- ordered Sn₀.₂Ge₀.₈ (space group R3m): PBEsol stiffness matrix element C33 122.2 GPa, stiffness matrix element C44 33.54 GPa, Poisson's ratio (Voigt–Reuss–Hill average) 0.248, empirically predicted hardness HV 5.449 GPa, polycrystalline longitudinal elastic wave velocity vl 4.466 km/s, speed of sound (shear waves, polycrystal) 2.585 km/s
- MnO₈SbSn₂ (space group Cmmm): r2SCAN+U net magnetization 0.0 μ_B/atom